Simulation summary

GGA-PBEsol gives GaAu2MgCa (space group F222) a cell volume V (20 atoms) of 414.7 Å³.
GGA-PBE gives cubic HfPbO3 a unit cell volume of 72.48 Å³, a number of atoms in the cell of 5 and a volume per atom of 14.50 Å³.
r²SCAN predicts that spinel CoFe2O4 (space group Fd-3m) has a conventional cell volume of 601.7 Å³, a number of formula units Z of 8 and a volume per atom of 10.74 Å³.
r²SCAN gives Lu2Sc4WN8 (space group P-4m2) a unit cell volume of 189.3 Å³ and a number of formula units Z of 1.
GGA-PBE predicts that Cu4GeSiSb4 (space group Amm2) has a cell volume V (20 atoms) of 426.4 Å³ and a volume per atom of 21.32 Å³.
PET-OMAD-S (machine-learned potential) predicts that Ti2ZrTaGe4Si4 (space group C222) has a unit cell volume (Z = 2) of 368.6 Å³.
rVV10 predicts that W2NbS3Te3 (space group Cm) has a unit cell volume (Z = 2) of 423.4 Å³.
GGA-PBEsol gives B1 CeS a unit-cell volume of 175.4 Å³ and a number of formula units Z of 4.
PET-MAD-S 1.6 (machine-learned potential) predicts that CuZr3As (space group Cmcm) has a unit cell volume of 409.1 Å³ and a number of atoms in the cell of 20.
rev-vdW-DF2 gives Cd2Sb2O5 (space group P-3m1) a unit-cell volume of 132.7 Å³ and a number of formula units Z of 1.
r2SCAN+D3(BJ) predicts that Ba3SiS5 (space group P-43m) has a conventional cell volume (Z = 1) of 279.5 Å³.
GFN1-xTB (tight binding) predicts that Cu7Ag (space group Fm-3m) has a cell volume (Z = 4) of 466.3 Å³.
rVV10 gives CH6N3O4Re (space group P-1) a unit cell volume of 304.8 Å³, a number of formula units Z of 2 and a volume per atom of 10.16 Å³.
GGA-PBEsol gives Al2Ga4PSb5 (space group P3m1) a unit-cell volume (12 atoms) of 327.8 Å³ and a volume per atom of 27.32 Å³.
r²SCAN predicts that Ni3Hf2Si (space group P63/mmc) has a unit cell volume of 164.2 Å³, a number of atoms in the cell of 12 and a volume per atom of 13.68 Å³.
r²SCAN predicts that Ga2MoTiGe2 (space group F222) has a conventional cell volume (24 atoms) of 370.6 Å³.